Simulation summary

orthorhombic HfSiGe$_2$O$_8$ (Cmmm, #65) was studied in PET-MAD-S 1.6 (machine-learned potential), where its bulk modulus equals 243 GPa.
LaGa2Sb (P4/mmm) was studied in r2SCAN meta-GGA, where its bulk modulus equals 59 GPa.
orthorhombic Li$_2$ZnSiS$_4$ (Pmn2$_1$, #31) was studied in SevenNet-l3i5 (machine-learned potential), where its bulk modulus equals 43 GPa.
When CaMg(CO3)2 (R-3) is measured, the bulk modulus is 94.9 GPa (dolomite, isotropic polycrystal average). Within revTPSS, Reuss's bound, as under hydrostatic pressure, dolomite calcium magnesium carbonate is found to have a bulk modulus of 87 GPa.